DFT results

Ta₃W₂ [I4/mmm] / r2SCAN / net moment 0.00 μB/formula unit
Mn₅Al [Cmmm] / LDA / net moment 3.26 μB/formula unit
Co₂Cu [P2/m] / PBEsol (remark: another spin order may be lower) / net moment 3.25 μB/formula unit
CsNb₃Te₆ [P-1] / r2SCAN / net moment 0.00 μB/formula unit